compound  space group  functional  result
rhombohedral Ba3CoScO6  R-3c  r2SCAN+U  rms displacement at 298 K (Ba, c) 0.077 Å; rms displacement at 298 K (Ba, perpendicular to c) 0.075 Å; rms displacement at 298 K (Co, c) 0.057 Å; rms displacement at 298 K (Co, perpendicular to c) 0.061 Å; rms displacement at 298 K (Sc, c) 0.063 Å; rms displacement at 298 K (Sc, perpendicular to c) 0.064 Å
tetragonal K5Pr4Si4O16F  I-4  r²SCAN  rms displacement at 298 K (O, c) 0.092 Å; rms displacement at 298 K (O, perpendicular to c) 0.091 Å; rms displacement at 298 K (F, c) 0.104 Å; rms displacement at 298 K (F, perpendicular to c) 0.115 Å
orthorhombic Cu3GeO4  Pmn2_1  r²SCAN  rms displacement at 298 K (Cu, a) 0.101 Å; rms displacement at 298 K (Cu, b) 0.099 Å; rms displacement at 298 K (Cu, c) 0.144 Å; rms displacement at 298 K (Ge, a) 0.074 Å; rms displacement at 298 K (Ge, b) 0.075 Å; rms displacement at 298 K (Ge, c) 0.106 Å
NiGaF6  R-3  r2SCAN+U  rms displacement at 298 K (Ni, c) 0.070 Å; rms displacement at 298 K (Ni, perpendicular to c) 0.071 Å; rms displacement at 298 K (Ga, c) 0.071 Å; rms displacement at 298 K (Ga, perpendicular to c) 0.074 Å; rms displacement at 298 K (F, c) 0.100 Å; rms displacement at 298 K (F, perpendicular to c) 0.097 Å